HSE06 gives CSi11 (space group P3m1, No. 156) a DOS near EF (about ±0.4 eV) of 0.026 states/eV per atom.

AM05 gives ZnGa2AsPO7 (space group R3, No. 146) (remark: doubtful: it includes the strain energy of another functional's geometry) an E_f of -1.4 eV atom⁻¹.

r²SCAN gives La2RhAgC (space group P4/mmm) a partial DOS of La 5d states at EF per eV and La atom of 0.51, a partial DOS of La 4f states at EF per eV and La atom of 0.054, a partial DOS of Rh 4d states at EF per eV and Rh atom of 0.25, a partial DOS of Ag 4d states at EF per eV and Ag atom of 0.033 and a partial DOS of C 2p states at EF per eV and C atom of 0.091.

GW (G0W0 from r2SCAN) gives CuScSe2 (space group C2/m) a calculated smallest direct band-gap energy Eg,dir of 1.64 eV, a QP renormalization factor Z_VBM of 0.73, a CBM quasiparticle weight Z of 0.72, a calculated band gap including spin-orbit coupling of 1.50 eV and a calculated min. direct gap (incl. SOC) of 1.58 eV.